{"formula": "CaPb₂SbBr₂Cl", "sg": "P4/mmm", "xc": "HSE06 hybrid DFT", "volume of the unit cell (7 atoms) [Å³]": 240.6}
{"formula": "CuCo₃Dy₃", "sg": "Cmcm", "xc": "r2SCAN meta-GGA", "unit-cell volume (Z = 4) [Å³]": 513.5}
{"formula": "Al₃Zn₂Mg", "sg": "Cmmm", "xc": "PET-OMat-S (machine-learned potential)", "cell volume [Å³]": 203.5, "number of formula units Z": 2}
{"formula": "CuZnHgBTe4", "sg": "I-4", "xc": "PET-OMAD-S (machine-learned potential)", "volume of the conventional unit cell [Å³]": 412.0, "number of atoms in the cell": 16}
{"formula": "Hf₃CrN₅", "sg": "C2/m", "xc": "r2SCAN meta-GGA", "cell volume V (36 atoms) [Å³]": 403.9}
{"formula": "Mg₃HgSTe₃", "sg": "P3m1", "xc": "PBEsol+U", "unit cell volume [Å³]": 246.1, "number of formula units Z": 1}
{"formula": "ZrAl₂SrO₆", "sg": "R32", "xc": "SCAN", "unit cell volume (hexagonal axes) [Å³]": 305.1, "number of formula units Z": 3}
{"formula": "SrBaNaO₆I", "sg": "F4̄3m", "xc": "MACE-MPA-0 (machine-learned potential)", "volume of the conventional unit cell (Z = 4) [Å³]": 581.9, "volume per atom [Å³]": 14.55}
{"formula": "ScTaZr6", "sg": "P-6m2", "xc": "PET-OMat-S (machine-learned potential)", "unit cell volume [Å³]": 181.1, "number of atoms in the cell": 8, "volume per atom [Å³]": 22.64}
{"formula": "Ba3C2Te2", "sg": "P-3m1", "xc": "r2SCAN meta-GGA", "unit cell volume [Å³]": 245.3, "number of atoms in the cell": 7}
{"formula": "LuB4", "sg": "P4/mbm", "xc": "r2SCAN meta-GGA", "cell volume V (20 atoms) [Å³]": 195.0}
{"formula": "Ti₂VHfN₄", "sg": "I4/mmm", "xc": "DFT (PBEsol)", "remark": "not the ground state; doubtful", "unit-cell volume [Å³]": 155.3, "number of atoms in the cell": 16}